1. cubic Al1 In7 P8 (space group F-43m, no. 216), electrons: PBEsol on HSE06 bands density of states mass of all valleys at 300 K 0.11 m_e, effective density of states at 300 K 0.092 ×10¹⁹ per cm³, modelled Seebeck coefficient at 1e18 per cm3 at 300 K -170 μV/K, modelled highest power factor at 300 K 13 μW/(cm K²), electronic permittivity 9.00, static permittivity 11.8